| Crystal | Symmetry | Functional | Result |
|---|---|---|---|
| RbAgRhCl6 | #149 | r2SCAN+rVV10 | energy above the convex hull 95 meV per atom; atomisation energy per atom 3.05 eV atom⁻¹; density of states at the Fermi level 1.04 per eV per atom; unrenormalized Sommerfeld coefficient γ0 22.05 mJ/(mol K²); ρ_calc 3.28 g cm⁻³ |
| NiPd5Au4 | #123 | r²SCAN | energy above the convex hull 16 meV per atom; atomisation energy per atom 3.96 eV atom⁻¹; density of states at the Fermi level 0.53 per eV per atom; unrenormalized Sommerfeld coefficient γ0 12.4 mJ/(mol K²); ρ_calc 14.75 g cm⁻³; formation energy with SOC -0.083 eV atom⁻¹ |
| HfNi4Zn | #216 | r²SCAN | energy above the convex hull 21 meV per atom; atomisation energy per atom 4.81 eV atom⁻¹; density of states at the Fermi level 0.69 per eV per atom; unrenormalized Sommerfeld coefficient γ0 9.78 mJ/(mol K²); ρ_calc 10.64 g cm⁻³; formation energy with SOC -0.399 eV atom⁻¹ |
| Sc3Re2Si4 | #15 | r²SCAN | energy above the convex hull 0.0 meV per atom; atomisation energy per atom 5.85 eV atom⁻¹; density of states at the Fermi level 0.43 per eV per atom; unrenormalized Sommerfeld coefficient γ0 9.18 mJ/(mol K²); ρ_calc 7.06 g cm⁻³; formation energy with SOC -0.741 eV atom⁻¹ |